[r2SCAN+rVV10] Ti2ZrO in Cmmm: unit cell volume = 117.6 Å³, number of atoms in the cell = 8
[LDA] Sn2In2Te5 in Cm: unit cell volume = 547.8 Å³, number of atoms in the cell = 18, volume per atom = 30.43 Å³
[r2SCAN+rVV10] AlZn3As3 in P63mc: unit cell volume (Z = 2) = 289.9 Å³, volume per atom = 20.71 Å³
[PET-OMat-S (machine-learned potential)] GaInN2 in Cm: unit cell volume = 331.4 Å³, number of formula units Z = 6
[PBEsol] RhIrLa2B2N2 in P-4m2: unit cell volume (Z = 1) = 110.5 Å³
[HSE06] HfSe in I41md: unit cell volume = 153.8 Å³, number of formula units Z = 4
[r2SCAN] Rh2AlAu3S6 in C2/m: unit cell volume (24 atoms) = 456.3 Å³
[SevenNet-0 (machine-learned potential)] ScLaSi2O7 in C2: unit cell volume = 287.7 Å³, number of atoms in the cell = 22
[r2SCAN] LiBC3 in Fmmm: unit cell volume (80 atoms) = 689.6 Å³
[PBEsol] Hf2AgSb3 in P-4m2: unit cell volume = 132.5 Å³, number of formula units Z = 1
[PBEsol] FeB-type PtY in Pnma: unit cell volume = 171.4 Å³, number of atoms in the cell = 8, volume per atom = 21.42 Å³
[MACE-MPA-0 (machine-learned potential)] CoFeB in Ima2: unit cell volume (12 atoms) = 105.5 Å³